With r²SCAN, we obtain for TiTl4O4 in P-1, No. 2 a unit cell volume (Z = 4) of 740.5 Å³. With r²SCAN, we obtain for CuCaAs in P4/nmm, No. 129 a unit-cell volume (Z = 2) of 116.3 Å³. With r²SCAN, we obtain for TiMnN2 in P6_3mc, No. 186 a unit cell volume (8 atoms) of 85.20 Å³ and a volume per atom of 10.65 Å³. With GGA-PBEsol, we obtain for NbHfAgO5 in C2/c, No. 15 a volume of the unit cell (Z = 4) of 499.7 Å³ and a volume per atom of 15.62 Å³.